Calculated properties

DFT-r2SCAN run on CrRu₅V₄ (P4/mmm, no. 123) finished: states at the Fermi level per eV per atom of its element (V 3d) = 1.11, states at the Fermi level per eV per atom of its element (Cr 3d) = 0.87, states at the Fermi level per eV per atom of its element (Ru 4d) = 0.48